DFT results

Within PBEsol, Au2Ga2Se3S in Fmm2 is found to have a volume of the unit cell of 999.9 Å³ and a number of atoms in the cell of 32.

C8H24Cl2CuN4O8 in P-1 was studied in r²SCAN+rVV10, where its volume of the unit cell equals 396.4 Å³ and its number of atoms in the cell equals 47.

BaSrRhNiO6 in F-43m was studied in PET-OMat-S (machine-learned potential), where its volume of the unit cell equals 518.0 Å³, its number of atoms in the cell equals 40 and its volume per atom equals 12.95 Å³.

Within r2SCAN, SrPtAs in P63/mmc is found to have a volume of the unit cell of 142.1 Å³, a number of atoms in the cell of 6 and a volume per atom of 23.68 Å³.

Within PBEsol, face-centered cubic Mo is found to have a volume of the unit cell of 62.19 Å³ and a number of atoms in the cell of 4.

Ir3GaC in Pm-3m was studied in r2SCAN, where its volume of the unit cell (5 atoms) equals 67.00 Å³.

Within B3LYP, Th3N4 in R-3m is found to have a volume of the unit cell (hexagonal axes) of 366.7 Å³ and a number of formula units Z of 3.

Within r²SCAN+rVV10, RbK3Br4 in Pm-3m is found to have a volume of the unit cell of 291.4 Å³ and a number of formula units Z of 1.